When Ba2 C4 N4 O4 [P-1, #2] is calculated with r²SCAN, the hole mass (at 20° from a) is 13 m_e, the hole mass (at 20° from the normal to the ac plane) is 23 m_e and the hole mass (at 12° from c) is 26 m_e. When Br6 Li1 Sc2 [C2/c, #15] is calculated with r2SCAN+rVV10, the hole mass (along b) is 5.3 m_e and the hole mass (at 10° from a) is 18 m_e. We ran r2SCAN+U on BaAcFeO4 [I4mm] and found that its hole mass (in the ab plane) is 0.80 m_e and its hole mass (along c) is 22 m_e. When ordered MoTe0.5S1.5 [P3m1, #156] is calculated with r2SCAN+rVV10, the hole mass (in the ab plane) is 0.83 m_e and the hole mass (along c) is 13 m_e. We ran r2SCAN+rVV10 on Ba6 Cl1 I2 N3 [P-3m1, #164] and found that its hole mass (in the ab plane) is 1.8 m_e and its hole mass (along c) is 4.4 m_e. We ran r²SCAN on Dy1 Na2 O4 Pr1 [I-4m2, #119] and found that its hole mass (in the ab plane) is 0.70 m_e and its hole mass (along c) is 17 m_e. When Nd1 O8 Se2 Tl1 [C2/m, #12] is calculated with r²SCAN, the hole mass (at 19° from [10−1]) is 1.6 m_e, the hole mass (along b) is 3.2 m_e and the hole mass (at 16° from [101]) is 6.1 m_e. When TlGeBr2Cl [Cm] is calculated with r2SCAN+rVV10, the hole mass (at 7° from a) is 0.10 m_e, the hole mass (along b) is 0.13 m_e and the hole mass (at 7° from the normal to the ab plane) is 0.26 m_e. We ran r2SCAN+rVV10 on Bi2 Na3 Se6 Y1 [C2/m, #12] and found that its hole mass (at 4° from a) is 0.30 m_e, its hole mass (along b) is 0.82 m_e and its hole mass (at 4° from the normal to the ab plane) is 1.5 m_e. We ran r2SCAN+rVV10 on Br7 K1 Na2 Sn2 [Imm2, #44] and found that its hole mass (along a) is 0.12 m_e and its hole mass (along c) is 0.13 m_e. When As2 Ca1 Cd1 Rb2 [P-4m2, #115] is calculated with r2SCAN+rVV10, the hole mass (in the ab plane) is 0.80 m_e and the hole mass (along c) is 6.0 m_e. We ran r²SCAN on In2 O3 [C2/m, #12] and found that its hole mass (at 4° from [10−1]) is 3.2 m_e, its hole mass (at 28° from [101]) is 6.0 m_e and its hole mass (along b) is 7.3 m_e. When Hf1 N6 Sr7 [Pbcn, #60] is calculated with r²SCAN, the hole mass (along a) is 5.5 m_e, the hole mass (along c) is 8.9 m_e and the hole mass (along b) is 12 m_e. We ran r2SCAN+rVV10 on C2H5IN6PbS [P21/c, #14] and found that its hole mass (along b) is 2.4 m_e, its hole mass (at 2° from the normal to the ab plane) is 3.0 m_e and its hole mass (at 2° from a) is 9.9 m_e. We ran r2SCAN+rVV10 on Ag1 Na1 Te3 Zr1 [P21/m, #11] and found that its hole mass (along b) is 0.20 m_e, its hole mass (at 16° from [101]) is 1.3 m_e and its hole mass (at 3° from [10−1]) is 4.2 m_e. We ran r2SCAN+rVV10 on C3H10Br3NSn [P21] and found that its hole mass (along b) is 0.46 m_e, its hole mass (normal to the bc plane) is 0.66 m_e and its hole mass (along c) is 1.1 m_e. When Br1 Ga1 O3 Sr2 [P4/nmm, #129] is calculated with r2SCAN+rVV10, the hole mass (in the ab plane) is 1.1 m_e. When C10H10O6 [C2/c, #15] is calculated with r2SCAN+rVV10, the hole mass (at 3° from the normal to the ab plane) is 1.7 m_e, the hole mass (at 3° from a) is 5.7 m_e and the hole mass (along b) is 7.3 m_e. When BF3 [P21/c] is calculated with r2SCAN+rVV10, the hole mass (at 9° from a) is 7.3 m_e and the hole mass (at 9° from the normal to the ab plane) is 21 m_e. We ran r2SCAN+U on Co3 Li5 O8 [C2/m, #12] and found that its hole mass (at 8° from the normal to the bc plane) is 2.4 m_e, its hole mass (along b) is 8.2 m_e and its hole mass (at 8° from c) is 8.8 m_e. When Rb2Pu(BO3)2 [R-3m] is calculated with r²SCAN, the hole mass (in the ab plane) is 1.5 m_e. We ran r2SCAN+rVV10 on F6 Hg3 Sn1 Te2 [P-3m1, #164] and found that its hole mass (in the ab plane) is 1.9 m_e and its hole mass (along c) is 1.7 m_e. We ran r²SCAN on CaMg2MoN4 [Pmn21] and found that its hole mass (along a) is 3.1 m_e, its hole mass (along b) is 3.1 m_e and its hole mass (along c) is 5.8 m_e. We ran r²SCAN on Ba2 K14 O9 [P-3, #147] and found that its hole mass (in the ab plane) is 18 m_e and its hole mass (along c) is 37 m_e.